Calculations on rhombohedral AlB₆O₁₈Sr₆Y in R3̄, no. 148 (at 300 K) with r2SCAN yield a κ_L along a in a single 100 nm grain of 1.9 W/m·K, a lattice thermal conductivity along the b axis within a single 100 nm grain of 1.9 W/m·K and a single-grain lattice thermal conductivity κ_l (c axis, 100 nm grain) of 2.0 W/m·K.

With r²SCAN with HSE06 band edges, we obtain for As-site O (O_{As}) in monoclinic AsMgPSi in Cc, no. 9 an unpaired-electron count n_unp at a net charge of +1 of 0.00, an unpaired-electron count n_unp at a net charge of 0 of 1 and an unpaired-electron count n_unp at a net charge of -1 of 0.00.

With r²SCAN+rVV10 shifted to the HSE06 gap, we obtain for MgTe in Pmmn an index of refraction for a-polarized light (589 nm) of 2.37, a refractive index n_b at 589 nm of 2.42 and a refractive index at 589 nm for light polarized along c of 2.35.

With SevenNet-0 (machine-learned potential), we obtain for cubic MoNi₇ in Fm3̄m, no. 225 (remark: without LO-TO splitting) a top zone-centre optical mode of 283 1/cm.

Calculations on triclinic C₁₂H₁₆FNO₄ in P1̄, no. 2 with r²SCAN+rVV10 yield a stiffness coefficient c24 of 1.2 GPa, a stiffness coefficient c25 of -0.9 GPa, a stiffness coefficient c26 of -0.6 GPa, a stiffness coefficient c34 of -1.0 GPa, a stiffness coefficient c35 of -3.5 GPa and a stiffness coefficient c36 of -2.0 GPa.

Calculations on spinel nickel germanate (start: r²SCAN) with G0W0@r²SCAN yield a r2SCAN+G0W0 band gap of 3.65 eV, a minimum spin-conserving direct band gap (r2SCAN+G0W0) of 3.65 eV, an exchange splitting of the conduction band minimum from G0W0 on top of r2SCAN of 0.00 eV and a VBM spin splitting from G0W0 with an r2SCAN starting point of 0.00 eV.

Calculations on rhombohedral Al₃InN₅Sc in R3m, no. 160 (+1.2% uniaxial strain along [0001]) with PBEsol yield a lowest zone-center optical phonon frequency (negative if imaginary) of 68.71 1/cm, a relative permittivity ε_r (electronic contribution, averaged over directions) of 5.825 and a polarization-averaged long-wavelength refractive index of 2.413.

With r2SCAN, we obtain for tetragonal Ag₄CuY₅ in P4/mmm, no. 123 an average Bader volume per Y atom of 17.1 Å3, an average Bader volume per Cu atom of 26.3 Å3 and an average Bader volume per Ag atom of 30.1 Å3.

With PBEsol, we obtain for orthorhombic Co₂Ni₃Si₁₀ in Immm, no. 71 a DOS within ~0.4 eV of E_F of 0.178 states/eV per atom.

Calculations on the (110) surface of monoclinic Bi₂O₁₀Se₃ in C2/c, no. 15 (O-terminated, with a half layer of O and Se beneath) with r2SCAN yield a direction-averaged surface stress (tensile positive) of -0.8 N/m.

With r2SCAN, we obtain for spinel cadmium manganite a net magnetization of 0.0 μ_B/atom.

With PET-OMAD-S (machine-learned potential), we obtain for trigonal MgPb₃Se₆Sn₂ in P3m1, no. 156 a cell volume per atom of 26 Å3/atom.

With r²SCAN+rVV10, we obtain for orthorhombic Se₄TaTe₄W₃ in Pmm2, no. 25 a lowest zone-center optical phonon frequency (negative if imaginary) of 20.27 1/cm.

Calculations on tetragonal CoHfRh₄Zn₂ in P4/mmm, no. 123 with r2SCAN yield a calculated VBM–CBM gap of 0.0 eV.

With PBEsol, we obtain for Co2Si3 in P-4c2 a ΔE_f of -0.4 eV atom⁻¹.

With r²SCAN+rVV10 shifted to the HSE06 gap, we obtain for monoclinic TiS₃ (titanium trisulfide) in P2₁/m, no. 11 a long-wavelength index of refraction of 3.11, an ε_inf of 9.67, a real part of the complex refractive index at 589 nm of 3.15, an optical birefringence (λ → ∞) of 0.439, a Δn at 589 nm of 0.924 and a direct absorption onset at α = 1 μm⁻¹ of 1.63 eV.